{"compound": "AcIBrF", "space_group": "R3m", "method": "r²SCAN+rVV10", "n(Ac 6d) per atom summed over filled states": 1.3, "centroid of the occupied Ac 6d PDOS (E_VBM = 0) [eV]": -2.83, "n(Ac 5f) per atom summed over filled states": 0.4, "centroid of the occupied Ac 5f PDOS (E_VBM = 0) [eV]": -2.57, "n(I 5p) per atom summed over filled states": 5.2, "centroid of the occupied I 5p PDOS (E_VBM = 0) [eV]": -0.86}
{"compound": "Sr5GeBi2", "space_group": "Pnma", "method": "r²SCAN+rVV10", "n(Bi 6p) per atom summed over filled states": 4.9, "centroid of the occupied Bi 6p PDOS (E_VBM = 0) [eV]": -1.35}
{"compound": "tetragonal CrPd4PtP", "space_group": "P4/mmm", "method": "DFT (r2SCAN)", "n(Cr 3d) per atom summed over filled states": 4.8, "occupied Cr 3d band centre relative to EF [eV]": -1.56, "n(Pd 4d) per atom summed over filled states": 9.2, "occupied Pd 4d band centre relative to EF [eV]": -3.32, "n(Pt 5d) per atom summed over filled states": 9.1, "occupied Pt 5d band centre relative to EF [eV]": -3.02}
{"compound": "orthorhombic RbPaF6", "space_group": "Cmme", "method": "r²SCAN+rVV10", "n(F 2p) per atom summed over filled states": 5.4, "centroid of the occupied F 2p PDOS (E_VBM = 0) [eV]": -1.39}